Calculated properties

Crystal	Space group	Method	Magnetic moment per atom [Bohr magnetons per atom]
ScCoBN	P4/nmm, tetragonal	r2SCAN meta-GGA	0.02